DFT results

crystal, space group, method, conventional cell volume (5 atoms) [Å³]
GdPd3B, Pm-3m, HISS, 79.91